Simulation summary

Crystal	Symmetry	Case	Method	Remark	Result
In3Zr	I4/mmm, No. 139	single manganese impurity atom	r2SCAN	it replaces In	solution enthalpy at the solid solubility limit 0.45 eV; ΔV on adding the solute -4.3 Å³ per solute atom; solute magnetic moment 4.2 Bohr magnetons
Cu2GeTe3	Imm2	dilute Se solute	r2SCAN+rVV10	it replaces Te	solution enthalpy at the solid solubility limit 0.08 eV; ΔV on adding the solute -10.8 Å³ per solute atom